{"compound": "AlGaSc2O6", "space_group": "Cm, monoclinic", "method": "DFT-PBEsol", "cell volume [Å³]": 213.0, "number of formula units Z": 2}
{"compound": "Pb7Si2C3", "space_group": "P3m1", "method": "DFT-PBEsol", "conventional cell volume [Å³]": 270.1, "number of atoms in the cell": 12}
{"compound": "Ti6CN", "space_group": "P-31c, trigonal", "method": "DFT-PBEsol", "unit cell volume (Z = 2) [Å³]": 220.0, "volume per atom [Å³]": 13.75}
{"compound": "scheelite calcium wolframate", "method": "DFT (r2SCAN)", "cell volume V (Z = 4) [Å³]": 314.1, "volume per atom [Å³]": 13.09}
{"compound": "Al2Fe3Si", "space_group": "P-3m1, trigonal", "method": "WC", "unit cell volume (6 atoms) [Å³]": 66.69, "volume per atom [Å³]": 11.11}
{"compound": "thallium lead triiodide (TlPbI3)", "space_group": "R-3, rhombohedral", "method": "PET-OMat-S (machine-learned potential)", "cell volume V (hexagonal axes, 30 atoms) [Å³]": 1459}
{"compound": "MnWO4", "space_group": "P2/c", "method": "PET-OMat-S (machine-learned potential)", "unit cell volume (12 atoms) [Å³]": 146.4, "volume per atom [Å³]": 12.20}
{"compound": "L10 CuAu", "space_group": "P4/mmm", "method": "DFT (r2SCAN)", "unit cell volume (Z = 1) [Å³]": 29.06}